First-principles data

Ag2In2SeSTe2 (R3m), 1 + 1 superlattice
functional: MACE-MPA-0 (machine-learned potential)
average volume per atom: 31.3 Å3/atom

Tl3Er2SbS6 (C2/m)
functional: r2SCAN+rVV10
remark: 4f levels left out
calculated band gap: 1.07 eV

InGa3As2Sb2 (Amm2), under an applied pressure of 8 GPa
functional: PBEsol
remark: without LO-TO splitting
highest phonon wavenumber at q = 0 (without LO–TO splitting): 272 1/cm

FeOF (Pmn21), at 600 kelvin
functional: r2SCAN+U
a-axis lattice thermal conductivity of a single 100 nm grain: 4.3 W/m-K
b-axis lattice thermal conductivity of a single 100 nm grain: 2.5 W/m-K
κL along c in a single 100 nm grain: 3.2 W/m-K

TiMoCN (P4mm)
functional: HSE06
average DOS within approximately ±0.2 eV of the Fermi level: 0.405 states/eV per atom

YTi2Nb (P4/mmm)
functional: r2SCAN
mean imaginary part of the interband dielectric function from 800 to 2500 nm: 43

BiAl2Se4 (P4/nnc)
functional: r2SCAN+rVV10 shifted to the HSE06 gap
refractive index perpendicular to the c axis at 589 nm: 3.08
nc(589 nm): 2.84

ZrV4Mn5 (P4/mmm)
functional: r2SCAN
dNN(V–Mn): 2.54 Å
dNN(Zr–Mn): 2.96 Å